- rhombohedral Cu$_{12}$GeS$_{16}$V$_{4}$ (R3m, No. 160): r2SCAN volume per atom 19 Å³ per atom
- trigonal F$_{6}$TaZn (P312, No. 149): PBEsol (remark: doubtful: a missing or small moment may come from starting with too little spin, or none) lowest zone-center optical phonon frequency (negative if imaginary) 101.5 1/cm
- orthorhombic Al$_{10}$Fe$_{2}$Mg (Cmcm, No. 63): r2SCAN volume per atom 15 Å³ per atom
- cubic AlGeMo$_{6}$ (Pm$\bar{3}$, No. 200): PET-OMat-S (machine-learned potential) bulk elastic modulus 222 GPa
- monoclinic AlCa$_{3}$N$_{3}$ (P2$_{1}$/c, No. 14), point defect N$_\text{Al}$: r²SCAN with HSE06 band edges E(-/2-) - E$_{VBM}$ 1.77 eV, E$_{CBM}$ - E(-/2-) 1.87 eV, E(2-/3-) - E$_{VBM}$ 2.60 eV, E$_{CBM}$ - E(2-/3-) 1.04 eV, E(3-/4-) - E$_{VBM}$ 2.79 eV, E$_{CBM}$ - E(3-/4-) 0.85 eV
- orthorhombic Cu$_{10}$LaZr (Pmmm, No. 47): r2SCAN ρλ along the worst axis 15.2 ×10⁻¹⁶ Ω m²
- Sr2Pd4Bi3Sb (P-4m2): r²SCAN+rVV10 interband ε$_{2}$ at 3 eV 8.3, interband ε$_{2}$ at 5 eV 7.5
- triclinic C$_{4}$H$_{14}$MnN$_{8}$O$_{6}$ (P$\bar{1}$, No. 2): r²SCAN+rVV10 J$_{s}$ 0.19 T
- monoclinic AsBa$_{2}$InO (P2$_{1}$/m, No. 11): HSE06 computed lowest direct bandgap 1.22 eV, bandgap calculated with spin–orbit coupling (SOC) 1.01 eV
- heideite (FeS$_{4}$Ti$_{2}$): r2SCAN shear modulus of elasticity 50.3 GPa, Young's modulus 122 GPa, Poisson coefficient 0.22, ρ$_{calc}$ 3.92 g cm⁻³, bulk modulus of elasticity 71.5 GPa, universal anisotropic index 0.28 [experiment: density 3.95 g/cm³ (heideite)]
- monoclinic CN$_{6}$Ti$_{7}$ (C2/m, No. 12), neutral point defect V$_\text{N}$ (site 1 of 3), supercell size: 42 atoms: HSE06 density of states within about 0.4 eV of the Fermi energy 0.313 states/eV per atom
- tetragonal Co$_{4}$Ge$_{4}$Sn$_{2}$Y (I$\bar{4}$2m, No. 121), 119Sn Mössbauer resonance: r2SCAN Sn isomer shift δ (vs. CaSnO$_{3}$ or SnO$_{2}$) 1.81 mm/s, quadrupole splitting ΔE$_{Q}$ of Sn -2.16 mm/s, electric field gradient V$_{zz}$ at Sn 26.1 ×10²¹ V/m², asymmetry parameter η of the Sn EFG tensor 0.00